{"formula": "CdPb₄Te₃Se₂", "sg": "C2/m", "xc": "DFT-HSE06", "unit-cell volume [Å³]": 628.2, "number of atoms in the cell": 20, "volume per atom [Å³]": 31.41}
{"formula": "AlNiO₄", "sg": "Pmmm", "xc": "DFT-r2SCAN", "conventional cell volume [Å³]": 106.9, "number of formula units Z": 2}
{"formula": "Ga₂PdHf", "sg": "Pnma", "xc": "PET-MAD-S 1.6 (machine-learned potential)", "volume of the unit cell (16 atoms) [Å³]": 261.5}
{"formula": "PtRb₂Te₂", "sg": "Immm", "xc": "r²SCAN+rVV10", "unit-cell volume (Z = 2) [Å³]": 344.6}
{"formula": "luzonite-type AlGa₃As₄", "xc": "r²SCAN+rVV10", "volume of the conventional unit cell [Å³]": 180.5, "number of atoms in the cell": 8}
{"formula": "ReNaO₂F₄", "sg": "P4̄2₁m", "xc": "r²SCAN+rVV10", "cell volume [Å³]": 220.5, "number of formula units Z": 2, "volume per atom [Å³]": 13.78}
{"formula": "rutile-type SiO₂", "xc": "DFT-PBEsol", "volume of the unit cell [Å³]": 47.78, "number of formula units Z": 2, "volume per atom [Å³]": 7.963}
{"formula": "InAl2P3", "sg": "Imm2", "xc": "PBEsol+D3(BJ)", "cell volume (12 atoms) [Å³]": 259.8}
{"formula": "Al₅Co₂Ta", "sg": "I4/mmm", "xc": "DFT-PBEsol", "unit-cell volume (Z = 2) [Å³]": 215.3}
{"formula": "CoSi", "sg": "C2/m", "xc": "PET-OMAD-S (machine-learned potential)", "unit cell volume (Z = 4) [Å³]": 95.18}
{"formula": "NaCsSeO4", "sg": "I-4", "xc": "DFT-r2SCAN", "unit cell volume (14 atoms) [Å³]": 326.1}
{"formula": "AlIn₂As₃", "sg": "I4̄m2", "xc": "PBEsol+D3", "unit cell volume [Å³]": 308.7, "number of formula units Z": 2}
{"formula": "CoK₃F₆", "sg": "Fm3̄m", "xc": "DFT-PBEsol", "conventional cell volume [Å³]": 664.5, "number of formula units Z": 4}
{"formula": "Pb4CdS5", "sg": "I4/m", "xc": "DFT-r2SCAN", "unit cell volume [Å³]": 509.5, "number of atoms in the cell": 20}
{"formula": "Cs₂BrCl₅", "sg": "P2₁/m", "xc": "r²SCAN+rVV10", "conventional cell volume (16 atoms) [Å³]": 533.4, "volume per atom [Å³]": 33.34}
{"formula": "Mn₂Sr₂LiSb₄", "sg": "P4mm", "xc": "DFT-r2SCAN", "unit cell volume (Z = 1) [Å³]": 237.8}